- rock-salt lead telluride (PbTe): r2SCAN+rVV10 isochoric heat capacity (50 K) 35.8 J/(mol K), isochoric heat capacity (100 K) 45.6 J/(mol K), isochoric heat capacity (200 K) 48.8 J/(mol K), isochoric heat capacity (298 K) 49.4 J/(mol K), isochoric heat capacity (600 K) 49.8 J/(mol K), isochoric heat capacity (1000 K) 49.8 J/(mol K); vs experimental value: heat capacity 12.08 cal/(mol K) (298 K)
- LaMgPd6 (P4/mmm): r²SCAN energy above hull 25 meV/atom, cohesive energy 4.40 eV/atom, states at Fermi level 0.70 per eV per atom, unenhanced Sommerfeld coefficient 13.28 mJ/(mol K²), density 9.83 g/cm³
- Mo₂Nb₂Hf (Cmcm): r²SCAN energy above hull 65 meV/atom, cohesive energy 6.15 eV/atom, states at Fermi level 1.08 per eV per atom, unenhanced Sommerfeld coefficient 12.75 mJ/(mol K²), density 10.49 g/cm³, formation energy with spin-orbit coupling -0.055 eV/atom
- MgY₃La (C2/m): r²SCAN energy above hull 31 meV/atom, cohesive energy 3.62 eV/atom, states at Fermi level 0.85 per eV per atom, unenhanced Sommerfeld coefficient 10.05 mJ/(mol K²), density 4.39 g/cm³
- CoIrTiGe (I4̄m2): PBEsol+DMFT electronic heat capacity coefficient γ 5.100 mJ/(mol K²)
- Pd₅Sc₆ (Cmmm): r²SCAN energy above hull 46 meV/atom, cohesive energy 4.86 eV/atom, states at Fermi level 0.57 per eV per atom, unenhanced Sommerfeld coefficient 14.7 mJ/(mol K²), density 6.35 g/cm³
- ZnAu₆V (P4/mmm): r²SCAN energy above hull 75 meV/atom, cohesive energy 3.40 eV/atom, states at Fermi level 0.35 per eV per atom, unenhanced Sommerfeld coefficient 6.64 mJ/(mol K²), density 15.94 g/cm³, formation energy with spin-orbit coupling -0.077 eV/atom
- Ti₅Ge₃O (P6₃/mcm): r²SCAN vibrational entropy (50 K) 9.0 J/(mol K), vibrational entropy (100 K) 49.5 J/(mol K), vibrational entropy (200 K) 145.8 J/(mol K), vibrational entropy (298 K) 221.4 J/(mol K), vibrational entropy (600 K) 368.1 J/(mol K), vibrational entropy (1000 K) 480.6 J/(mol K)
- Ni₃Dy₂B₆ (Cmmm): r²SCAN energy above hull 4 meV/atom, states at Fermi level 0.32 per eV per atom, unenhanced Sommerfeld coefficient 8.2 mJ/(mol K²), density 8.20 g/cm³, net moment without 4f moments 0.55 μB per formula unit
- Ga₃ScN₄ (Cm): r²SCAN isochoric heat capacity (50 K) 16.0 J/(mol K), isochoric heat capacity (100 K) 52.8 J/(mol K), isochoric heat capacity (200 K) 108.0 J/(mol K), isochoric heat capacity (298 K) 143.2 J/(mol K), isochoric heat capacity (600 K) 181.6 J/(mol K), isochoric heat capacity (1000 K) 192.8 J/(mol K)
- InCuNb₂ (P4/mmm): r²SCAN energy above hull 60 meV/atom, cohesive energy 4.80 eV/atom, states at Fermi level 0.81 per eV per atom, unenhanced Sommerfeld coefficient 7.60 mJ/(mol K²), density 8.85 g/cm³
- Ni₃LuSi₂ (P6/mmm), +1% biaxial strain in the (0001) plane: PBEsol+DMFT electronic heat capacity coefficient γ 9.228 mJ/(mol K²)
- GaMg₂ (Cmcm): r²SCAN energy above hull 74 meV/atom, cohesive energy 2.17 eV/atom, states at Fermi level 0.34 per eV per atom, unenhanced Sommerfeld coefficient 2.40 mJ/(mol K²), density 3.33 g/cm³; vs experimental value: GaMg2 (P-62c): density 3.25 g/cm³ (single crystal, X-ray density)
- AlNiP (F4̄3m): PBEsol+DMFT electronic heat capacity coefficient γ 1.305 mJ/(mol K²)
- Sr3Pd15Bi2 (P4/mmm): r2SCAN, harmonic ratio of the lowest phonon gap's upper edge to its lower (1 if there is no gap) by r2SCAN 1, zero-point energy by r2SCAN 19.4 meV per atom, vibrational entropy at 298 K by r2SCAN 890 J/(mol K)
- AlInPAs (P3m1): PET-OMAD-S (machine-learned potential) entropy at 298.15 K 122.32 J/(mol K)